Formula	Symmetry	Functional	E_f [eV atom⁻¹]
tetragonal HfVGe	P4/nmm	DFT (r2SCAN)	-0.7